First-principles data

Hg2CdZn2Be3Te8 (P-4); r2SCAN+rVV10; static permittivity ε<sub>s</sub> in the screened Coulomb potential of a point charge: 12.1